crystal; space group; theory; width of the hyperbolic region [eV]; mean imaginary part of the interband dielectric function from 800 to 2500 nm
AgIn; P-6m2; r2SCAN; 0.00; 58
SrPtZn2Ga; Imm2, #44; r2SCAN; 0.00; 39
Sr2Pd3Zn5; Ibam; r2SCAN; 0.00; 38
La3Ni2Cu3; Cmcm, #63; r2SCAN; 0.00; 42
Sr2Pt3AuAl4; P-4m2, #115; r2SCAN; 0.00; 45
La4BiPS2; P2/m, #10; r2SCAN+rVV10; 0.00; 6.7
NiRhZnIn; Pmmm, #47; r2SCAN; 0.00; 35
BaMg4AgZn2; R-3m, #166; r2SCAN; 0.00; 42
Ca8Mg2Al; Imm2, #44; r2SCAN; 0.00; 35
Hf2NbAl; P4/mmm, #123; r2SCAN; 0.00; 39
Ni3Cu2; R-3m; r2SCAN; 0.00; 34
Sc10PdAg3; P6_3/mmc, #194; r2SCAN; 0.00; 38
Na2HgPb; Cmcm, #63; r2SCAN; 0.00; 39
SrNiAs2; Cmcm; r2SCAN; 0.00; 28
CaPdAl; Pnma, #62; r2SCAN; 0.00; 38
La3CuZn3; Imm2, #44; r2SCAN; 0.00; 50
Ca3Pt7Ga2; R-3m, #166; r2SCAN; 0.00; 49
Li2IrSi3; P6_3/mmc, #194; r2SCAN; 0.00; 13
VW2Mo; P4/mmm, #123; r2SCAN; 0.00; 39
Y2RhIr3Si4; P-4m2, #115; r2SCAN; 0.00; 36
Zr3Zn5; Amm2; r2SCAN; 0.00; 38
Nb13Au3; Pmmm, #47; r2SCAN; 0.00; 74
BaRuZn2Ga; P4/mmm, #123; r2SCAN; 0.00; 6.3
Sc4IrAg3; R-3m, #166; r2SCAN; 0.00; 25
Sr2Pt2In3Sn; Cm, #8; r2SCAN; 0.00; 31